DFT results

r2SCAN predicts that Nb2Ru3In2 (space group R-3m) has a Fermi-level density of states of 0.39 per eV per atom.
r2SCAN predicts that the (10-11) facet of TaNbGaC (space group P63mc) (Ga termination above Nb and C) has a vacuum work function of 4.2 eV.